* monoclinic Hf₂Ti₃Ga₄ (space group P2₁/c): DFT (r2SCAN) cell volume (Z = 2) 311.0 Å³
* hexagonal Ti₄ZrSiN₂ (space group P-6m2): DFT (PBEsol) conventional cell volume (Z = 1) 106.6 Å³, volume per atom 13.32 Å³
* orthorhombic SrLa₂Re₄O₁₂ (space group Pmm2): hybrid DFT (HSE06) cell volume 248.0 Å³, number of formula units Z 1
* orthorhombic Pb₂SnS₃ (space group Immm): SCAN unit cell volume (Z = 2) 308.2 Å³
* fluorite-type nickel disilicide: DFT (r2SCAN) unit cell volume 155.8 Å³, number of atoms in the cell 12, volume per atom 12.99 Å³
* trigonal ordered CdS₀.₅Se₀.₅ (space group P3m1): DFT (PBE) volume of the conventional unit cell (4 atoms) 111.7 Å³
* Ir4Bi4TeS3 (space group R3): MS-B86bl volume of the conventional unit cell (hexagonal axes, 36 atoms) 738.1 Å³
* ZrSn(BO3)2 (space group R-3): hybrid DFT (HSE06) unit cell volume (hexagonal axes, Z = 3) 366.0 Å³